Crystal; Symmetry; Method; Remark; Result
Mg2Hg4Se5S; Cm; SOGGA; -; "unit cell volume (24 atoms) 649.0 Å³; volume per atom 27.04 Å³"
In3Al2PSb4; C2; r2SCAN; -; unit cell volume (20 atoms) 611.0 Å³
La4Zn3; R-3; r2SCAN; -; cell volume V (hexagonal axes, Z = 6) 1148 Å³
HgTe; F-43m; BLYP; -; unit cell volume (Z = 4) 313.9 Å³
In3Ga2N3Sb2; Imm2; SevenNet-0 (machine-learned potential); -; "volume of the unit cell (Z = 2) 405.3 Å³; volume per atom 20.26 Å³"
B2 RhAl; -; r²SCAN+rVV10; -; "unit-cell volume 26.33 Å³; number of formula units Z 1"
NiAl2; I4/mmm; PBEsol; -; "conventional cell volume 78.83 Å³; number of atoms in the cell 6; volume per atom 13.14 Å³"
Ba3Mn2O7; Imm2; SevenNet-l3i5 (machine-learned potential); doubtful; unit cell volume (24 atoms) 349.6 Å³
InGaN2; P3m1; AM05; -; "unit cell volume 108.8 Å³; number of formula units Z 2"
HfZrPd3Ag; Imm2; rev-vdW-DF2; -; "unit cell volume (Z = 4) 420.2 Å³; volume per atom 17.51 Å³"
WTiS3Se; P3m1; GFN1-xTB (tight binding); doubtful: it relaxed to a cell whose proportions differ from the given one's by over 8%; unit cell volume (Z = 1) 102.5 Å³
alpha-Ti; -; PBEsol; -; "cell volume V (2 atoms) 33.27 Å³; volume per atom 16.63 Å³"
HP3-SiS2; -; PBE+D3(BJ); -; "volume of the unit cell 251.1 Å³; number of formula units Z 4; volume per atom 20.92 Å³"
BAsF6; P-1; r²SCAN+rVV10; -; volume of the unit cell (Z = 2) 207.5 Å³
Ca2PbO4; Pbam; PBE; -; volume of the unit cell (14 atoms) 200.3 Å³
CeB6; Pm-3m; r²SCAN+rVV10; -; "cell volume V (Z = 1) 69.93 Å³; volume per atom 9.990 Å³"